DFT results

According to r2SCAN+rVV10, ordered SnSe0.5S0.5 in Pmc21, No. 26 has a κ_lat along the a axis at 300 K from the phonon Boltzmann equation in r2SCAN of 3.13 W/(m·K), a lattice thermal conductivity along the b axis at 300 K (BTE, r2SCAN) of 1.29 W/(m·K), a c-axis phonon thermal conductivity κ_ph at T = 300 K (Boltzmann transport equation, r²SCAN meta-GGA) of 1.15 W/(m·K), a mean free path above which phonons carry half of the heat at 300 K (Boltzmann transport, r²SCAN) of 14.5 nm, an average LTC at 300 K excluding isotope scattering, from r2SCAN Boltzmann transport calculations of 1.89 W/(m·K) and a 4-phonon to total scattering rate ratio for heat-carrying modes (phonon BTE, r2SCAN, 300 K) of 12.0 %.